BaO3 (Aea2, no. 41) by PET-OMat-S (machine-learned potential) → unit cell volume 283.4 Å³, number of atoms in the cell 16
LaCo4Zn (P-6m2, no. 187) by r²SCAN → unit cell volume 89.52 Å³, number of formula units Z 1
6H-ZnS (P6_3mc, no. 186) by Stillinger-Weber (force field) → unit cell volume (12 atoms) 237.0 Å³
InAlPSb (P3m1, no. 156) by PBEsol → unit cell volume 108.2 Å³, number of formula units Z 1, volume per atom 27.04 Å³
Mg2CdZnO4 (Pmm2, no. 25) by MACE-MPA-0 (machine-learned potential) → unit cell volume 86.80 Å³, number of formula units Z 1
ErInTe2 (R-3m, no. 166) by r2SCAN+rVV10 → unit cell volume (hexagonal axes, Z = 3) 391.7 Å³, volume per atom 32.64 Å³
HfCr3Al2C2 (P3m1, no. 156) by LDA → unit cell volume 94.47 Å³, number of atoms in the cell 8, volume per atom 11.81 Å³
ordered Ti0.25Zr0.75Co (Pmmm, no. 47) by r²SCAN → unit cell volume (8 atoms) 120.8 Å³, volume per atom 15.10 Å³
CdGeNAs (P3m1, no. 156) by PBE → unit cell volume (Z = 1) 80.82 Å³, volume per atom 20.21 Å³
ordered TiS1.5Se0.5 (C2/m, no. 12) by r2SCAN+D3(BJ) → unit cell volume 475.6 Å³, number of atoms in the cell 24, volume per atom 19.82 Å³
Cs2LiCl3 (Cmcm, no. 63) by r²SCAN → unit cell volume 760.3 Å³, number of formula units Z 4
CaLaAgSSe2 (Cmcm) by PBEsol → unit cell volume (24 atoms) 579.0 Å³, volume per atom 24.12 Å³
WC-type ZrSe by AM05 → unit cell volume (2 atoms) 38.77 Å³, volume per atom 19.39 Å³
BaMgZnBi2 (P3m1) by HSE06+D3 → unit cell volume 152.8 Å³, number of formula units Z 1
CeZn5 (P6/mmm) by PBEsol → unit cell volume 100.2 Å³, number of atoms in the cell 6
cubic Laves phase HfZn2 by PBEsol → unit cell volume (Z = 8) 378.3 Å³, volume per atom 15.76 Å³